Simulation summary

According to SevenNet-l3i5 (machine-learned potential), Ga2Al2N2PAs in Fmm2, No. 42 has a volume of the unit cell (Z = 4) of 504.4 Å³ and a volume per atom of 15.76 Å³.

At the HSE level, PtPd3Te4 in C2/m, No. 12 shows a unit cell volume (Z = 2) of 343.2 Å³.

At the PET-OMat-S (machine-learned potential) level, rock salt mercury(II) telluride in Fm-3m, No. 225 shows a volume of the unit cell of 232.5 Å³ and a number of atoms in the cell of 8.

According to GGA-PBEsol, Hg2MgSTe2 in P3m1, No. 156 has a unit-cell volume (Z = 1) of 182.7 Å³ and a volume per atom of 30.46 Å³.

At the GGA-PBEsol level, Pd2Ta3HfSi4 in Cm, No. 8 shows a unit-cell volume (20 atoms) of 303.3 Å³.

According to MACE-MPA-0 (machine-learned potential), PtPdGe2 in Pmc2_1, No. 26 has a unit-cell volume of 133.1 Å³ and a number of formula units Z of 2.

According to PBE+D3, L12 AlZr3 has a conventional cell volume of 80.76 Å³ and a number of formula units Z of 1.

According to SevenNet-0 (machine-learned potential), Fe4TaLaSi4 in C2/m, No. 12 has a unit cell volume (Z = 2) of 287.3 Å³.

At the r²SCAN+rVV10 level, La4GeAsS2 in P2/m, No. 10 shows a unit cell volume of 222.4 Å³, a number of formula units Z of 1 and a volume per atom of 27.80 Å³.

At the HSE level, BeNaH3 in P2_12_12_1, No. 19 shows a volume of the conventional unit cell (20 atoms) of 204.4 Å³.

At the PET-OMat-S (machine-learned potential) level, RuCo2Si6 in P-3m1, No. 164 shows a cell volume V (9 atoms) of 122.7 Å³ and a volume per atom of 13.64 Å³.

According to HSE06+D3, Ga2GeTe in I-42d, No. 122 has a unit-cell volume of 409.4 Å³, a number of formula units Z of 4 and a volume per atom of 25.59 Å³.

According to r²SCAN+rVV10, CuLaSiSe4 in I-4, No. 82 has a volume of the unit cell of 341.5 Å³ and a number of atoms in the cell of 14.

At the r²SCAN level, Y4Ba3O9 in R32, No. 155 shows a unit-cell volume (hexagonal axes, 48 atoms) of 818.9 Å³.

According to r²SCAN, IrNbTaTi in F-43m, No. 216 has a conventional cell volume (Z = 4) of 258.2 Å³.

According to GGA-PBEsol, Al2GaN3 in P3m1, No. 156 has a unit cell volume (6 atoms) of 64.75 Å³ and a volume per atom of 10.79 Å³.

At the DFT-LDA level, TaTi3N in Pm-3m, No. 221 shows a unit-cell volume of 68.83 Å³ and a number of formula units Z of 1.

According to GGA-PBEsol, CoIrTa in P6_3/mmc, No. 194 has a unit cell volume of 81.84 Å³ and a number of formula units Z of 2.

According to PBEsol+D3, SbGaSSe2 in R3m, No. 160 has a unit cell volume (hexagonal axes, 15 atoms) of 380.4 Å³.

At the r²SCAN+rVV10 level, CuCaSF in P4/nmm, No. 129 shows a volume of the conventional unit cell of 118.2 Å³, a number of formula units Z of 2 and a volume per atom of 14.78 Å³.

According to r²SCAN, Cs2PbV2O7 in R-3m has a unit cell volume (hexagonal axes, 36 atoms) of 792.4 Å³.

At the TM level, potassium tellurate(VI) in I4/mmm, No. 139 shows a unit cell volume of 208.7 Å³ and a number of atoms in the cell of 14.

At the HSE level, AuCaSb in F-43m, No. 216 shows a conventional cell volume (Z = 4) of 309.8 Å³ and a volume per atom of 25.82 Å³.

At the GGA-PBE level, hcp Cd in P63/mmc shows a unit cell volume (2 atoms) of 44.89 Å³.